Calculated properties

We ran r2SCAN on Sc5Pd4Pt5ZnSn4 (space group R3m) and found that its volume of the unit cell (hexagonal axes, 57 atoms) is 1020 Å³.

When monoclinic Au₇Al (space group P2/m) is calculated with EAM (force field), the volume of the unit cell is 135.9 Å³ and the number of atoms in the cell is 8.

When MoAu5 (space group P-62m) is calculated with MACE-MPA-0 (machine-learned potential), the volume of the unit cell (6 atoms) is 105.3 Å³.

We ran r2SCAN on orthorhombic Re₂S₂TeSe (space group Imm2) and found that its volume of the unit cell is 488.7 Å³ and its number of formula units Z is 4.

When La2ScAg (space group P4mm) is calculated with N12, the volume of the unit cell is 112.5 Å³ and the number of formula units Z is 1.

We ran SCAN on cubic K₃SeF (space group Pm3̄m) and found that its volume of the unit cell (Z = 1) is 130.2 Å³ and its volume per atom is 26.03 Å³.

When GdPd3As2 (space group C2/m) is calculated with PBE+U, the volume of the unit cell is 658.4 Å³ and the number of formula units Z is 6.

We ran r2SCAN+SOC on BeZnTe2 (space group Pmn21) and found that its volume of the unit cell is 203.9 Å³ and its number of formula units Z is 2.

We ran r2SCAN+rVV10 on orthorhombic KAs₂F₇ (space group Imm2) and found that its volume of the unit cell (Z = 2) is 310.8 Å³.

We ran PBE on trigonal NiIrRu₂ (space group P3m1) and found that its volume of the unit cell (4 atoms) is 53.49 Å³.

We ran PET-OMat-S (machine-learned potential) on orthorhombic HPN₂ (space group P2₁2₁2₁) and found that its volume of the unit cell (16 atoms) is 159.8 Å³.

We ran WC on Co3Al2Fe (space group P-3m1) and found that its volume of the unit cell (6 atoms) is 67.68 Å³.

When tetragonal Be₂SO₄F₂ (space group I4̄2d) is calculated with r2SCAN, the volume of the unit cell (Z = 4) is 425.9 Å³.

We ran r2SCAN+D4 on monoclinic CH₅NO₂ (space group Pc) and found that its volume of the unit cell is 153.1 Å³, its number of formula units Z is 2 and its volume per atom is 8.504 Å³.

We ran PET-MAD-S 1.6 (machine-learned potential) on tetragonal Nb₂ZrHfGe₂ (space group I4mm) and found that its volume of the unit cell is 221.9 Å³ and its number of formula units Z is 2.

We ran r2SCAN on cubic Sr₃SbI₃ (space group I4₁32) and found that its volume of the unit cell (Z = 8) is 2422 Å³ and its volume per atom is 43.25 Å³.

When Mo4AlSe8 (space group F-43m) is calculated with MACE-MPA-0 (machine-learned potential), the volume of the unit cell is 1083 Å³, the number of formula units Z is 4 and the volume per atom is 20.83 Å³.

We ran PBEsol on tetragonal RuCrV₆ (space group P4/mmm) and found that its volume of the unit cell is 101.0 Å³ and its number of formula units Z is 1.

We ran r2SCAN on orthorhombic RuNb₃B₇ (space group Cmcm) and found that its volume of the unit cell is 417.6 Å³, its number of formula units Z is 4 and its volume per atom is 9.490 Å³.

When orthorhombic TiHfN (space group Pmn2₁) is calculated with r2SCAN, the volume of the unit cell is 82.98 Å³ and the number of formula units Z is 2.

When tetragonal Ni₃Ag₃Mn₂ (space group P4̄m2) is calculated with LDA, the volume of the unit cell is 103.1 Å³, the number of atoms in the cell is 8 and the volume per atom is 12.89 Å³.

When CuInTe2 (space group I-42d) is calculated with r2SCAN+rVV10, the volume of the unit cell is 477.0 Å³ and the number of atoms in the cell is 16.

When rhombohedral Cd₃HgTeSe₃ (space group R3m) is calculated with LDA, the volume of the unit cell (hexagonal axes) is 685.1 Å³ and the number of formula units Z is 3.

When orthorhombic NbGaF₈ (space group Cmmm) is calculated with PET-MAD-S 1.6+D3(BJ) (machine-learned potential), the volume of the unit cell (Z = 2) is 246.8 Å³.

When tetragonal ZrHfCO (space group P4/mmm) is calculated with PBEsol, the volume of the unit cell (4 atoms) is 48.07 Å³.

When copper is calculated with rSCAN, the volume of the unit cell (4 atoms) is 45.95 Å³ and the volume per atom is 11.49 Å³.

When Ba2CaH6 (space group Fm-3m) is calculated with optB88-vdW, the volume of the unit cell (Z = 4) is 610.1 Å³.

When Ba2Bi2O5 (space group P21/c) is calculated with r2SCAN+rVV10, the volume of the unit cell (18 atoms) is 329.4 Å³.

We ran PBEsol on La2Al4SnSi3 (space group Amm2) and found that its volume of the unit cell (20 atoms) is 404.1 Å³.

We ran r2SCAN+rVV10 on trigonal PaO₂F (space group P3m1) and found that its volume of the unit cell (Z = 1) is 56.72 Å³ and its volume per atom is 14.18 Å³.

When orthorhombic Ru₂C (space group Pnnm) is calculated with AM05, the volume of the unit cell is 66.43 Å³, the number of atoms in the cell is 6 and the volume per atom is 11.07 Å³.

We ran LDA on orthorhombic Sc₄As₃S (space group Cmmm) and found that its volume of the unit cell (16 atoms) is 298.5 Å³.